First-principles data

Task: estimate the MACE-MPA-0 (machine-learned potential) result for Sc3Al2InN6 (space group C2/m).
Answer: conventional cell volume (Z = 2) 257.6 Å³ and volume per atom 10.73 Å³

Q: What does PBE give for berlinite-type gallium phosphate?
A: The cell volume is 243.5 Å³ and the number of atoms in the cell is 18.

Q: What does PBEsol give for Zr2PdSi2 (space group Immm)?
A: The unit cell volume is 166.4 Å³, the number of formula units Z is 2 and the volume per atom is 16.64 Å³.

Q: What does PET-OMAD-S (machine-learned potential) give for NbTa3C2 (space group C2/m)?
A: The unit cell volume (24 atoms) is 327.6 Å³.

Q: What does r²SCAN give for Li3CuAg4 (space group I4/mmm)?
A: The unit-cell volume is 241.0 Å³ and the number of formula units Z is 2.

Q: What does PBE give for strontium magnesium fluoride (space group P21)?
A: The unit cell volume is 999.4 Å³ and the number of formula units Z is 12.

Q: What does GFN1-xTB (tight binding) give for Ga2Al2P3Sb (space group C2)?
A: The cell volume (16 atoms) is 365.1 Å³.

Task: estimate the PBEsol result for B4N2PAs (space group Pmm2).
Answer: cell volume V 72.00 Å³ and number of formula units Z 1

Q: What does r²SCAN give for TaGaC (space group P3m1)?
A: The volume of the unit cell (Z = 2) is 83.46 Å³.

Q: What does MS0 give for BaSrZnN2 (space group I4mm)?
A: The cell volume V (Z = 2) is 208.4 Å³.

Q: What does r²SCAN+SOC give for SrCaIr4Ge4 (space group Cmmm)?
A: The cell volume V is 368.5 Å³ and the number of atoms in the cell is 20.

Q: What does r²SCAN+D3(BJ) give for ZrSn2Se6 (space group P-31c)?
A: The unit-cell volume (18 atoms) is 476.7 Å³ and the volume per atom is 26.48 Å³.